SevenNet-l3i5 (machine-learned potential) predicts that monoclinic tin carbide Sn<sub>7</sub>C [No. 6] (+5.4% shear strain between [001] and [010]) has a strain energy of 2.627 meV/atom and a σ<sub>shear</sub> of 0.507 GPa. MACE-MPA-0 (machine-learned potential) gives B2 RhAl [Pm-3m] (+1.5% biaxial strain in the (001) plane) a strain energy of 6.144 meV/atom and a mean biaxial stress (tension positive) of 4.804 GPa. DFT-PBEsol gives BaAg2SiS2Te2 [C2] (+2.4% biaxial strain in the (001) plane, other dimensions held) a strain energy of 5.734 meV/atom and a mean biaxial stress (tension positive) of 1.417 GPa. SevenNet-l3i5+D3(BJ) (machine-learned potential) gives rhombohedral Zn<sub>3</sub>S<sub>2</sub>Se [No. 160] (+1.5% biaxial strain in the (0001) plane) a strain energy of 3.802 meV/atom and a mean biaxial stress (tension positive) of 1.932 GPa. BEEF-vdW predicts that monoclinic RuAsTe [No. 14] (+5.4% shear strain between [100] and [010]) has a strain energy of 16.65 meV/atom and a σ<sub>shear</sub> of 4.777 GPa. DFT-r2SCAN gives NiZn2O4 [Imma] (-2.25% biaxial strain in the (010) plane) a strain energy of 10.59 meV/atom and a mean biaxial stress (tension positive) of -7.176 GPa. PET-OMat-S (machine-learned potential) predicts that tetragonal intermetallic Ru<sub>2</sub>Co<sub>11</sub>NiZn<sub>2</sub> [No. 139] (+2% biaxial strain in the (001) plane, other dimensions held) has a strain energy of 8.395 meV/atom and a mean biaxial stress (tension positive) of 5.690 GPa. DFT-PBEsol predicts that hexagonal-diamond Ge [No. 194] (+1.5% shear strain between [0001] and [1-100]) has a strain energy of 0.589 meV/atom and a σ<sub>shear</sub> of 0.559 GPa. PET-OMAD-S+D3(BJ) (machine-learned potential) predicts that triclinic In<sub>3</sub>Ga<sub>3</sub>NP<sub>4</sub>As [No. 1] (-0.75% biaxial strain in the (010) plane) has a strain energy of 1.053 meV/atom and a mean biaxial stress (tension positive) of -1.074 GPa. MACE-MPA-0 (machine-learned potential) gives tetragonal titanium vanadium germanide TiVGe [No. 139] (+1% uniaxial strain along [100]) a strain energy of 0.529 meV/atom and a stress along the uniaxial loading direction (positive for tension) of 1.108 GPa. PET-OMAD-S (machine-learned potential) gives CoNiV2Sb4 [P-3m1] (+1.5% biaxial strain in the (0001) plane, other dimensions held) a strain energy of 6.166 meV/atom and a mean biaxial stress (tension positive) of 3.602 GPa. SevenNet-0 (machine-learned potential) gives Mn5ZnGa4 [P4/mmm] (+0.8% biaxial strain in the (001) plane) a strain energy of 0.543 meV/atom and a mean biaxial stress (tension positive) of 0.809 GPa. PET-OMat-S (machine-learned potential) gives SiGeO4 [Cc] (+1.6% biaxial strain in the (001) plane) a strain energy of 1.977 meV/atom and a mean biaxial stress (tension positive) of 1.204 GPa. rVV10 predicts that monoclinic BiSb<sub>3</sub>STe<sub>5</sub> [No. 6] (-1.2% uniaxial strain along [001]) has a strain energy of 0.446 meV/atom and a stress along the uniaxial loading direction (positive for tension) of -0.365 GPa. WC predicts that rhombohedral sodium zinc arsenide Na<sub>4</sub>ZnAs<sub>2</sub> [No. 166] (-2.4% biaxial strain in the (0001) plane) has a strain energy of 5.327 meV/atom and a mean biaxial stress (tension positive) of -1.394 GPa. PET-MAD-S 1.6+D3(BJ) (machine-learned potential) gives orthorhombic Cd<sub>2</sub>Mg<sub>3</sub>S<sub>3</sub>Se<sub>2</sub> [No. 44] (-0.8% biaxial strain in the (010) plane) a strain energy of 0.830 meV/atom and a mean biaxial stress (tension positive) of -0.678 GPa. SevenNet-0 (machine-learned potential) predicts that CoPd4Ni2Cu [P4mm] (+1% biaxial strain in the (001) plane) has a strain energy of 0.615 meV/atom and a mean biaxial stress (tension positive) of 0.708 GPa. rVV10 gives SeTe2 [P1] (-1% biaxial strain in the (001) plane) a strain energy of 1.745 meV/atom and a mean biaxial stress (tension positive) of -0.889 GPa. vdW-DF3-opt1 predicts that tetragonal tantalum telluride TaTe<sub>4</sub> [No. 124] (+1.6% uniaxial strain along [001]) has a strain energy of 1.815 meV/atom and a stress along the uniaxial loading direction (positive for tension) of 1.543 GPa. DFT-r2SCAN gives orthorhombic intermetallic Zr<sub>4</sub>Mo<sub>4</sub>Al<sub>3</sub>Ga [No. 38] (+1.2% biaxial strain in the (001) plane) (remark: doubtful) a strain energy of 4.862 meV/atom. EAM (force field) gives monoclinic intermetallic TiPd<sub>2</sub>Ag<sub>4</sub> [No. 12] (-0.5% uniaxial strain along [010]) (remark: doubtful: it relaxed to a cell whose proportions differ from the given one's by over 8%) a strain energy of 0.061 meV/atom and a stress along the uniaxial loading direction (positive for tension) of -0.234 GPa. DFT-r2SCAN gives trigonal tin carbide SnC [No. 156] (+1.6% biaxial strain in the (0001) plane) a strain energy of 8.394 meV/atom and a mean biaxial stress (tension positive) of 5.074 GPa. PET-OMat-S (machine-learned potential) gives In2Ga2AlAs5 [I-4m2] (-1.6% biaxial strain in the (001) plane) a strain energy of 3.624 meV/atom and a mean biaxial stress (tension positive) of -1.408 GPa. EAM (force field) gives B2 PdAl [No. 221] (+1.6% biaxial strain in the (001) plane) a strain energy of -6.524 meV/atom and a mean biaxial stress (tension positive) of -3.564 GPa.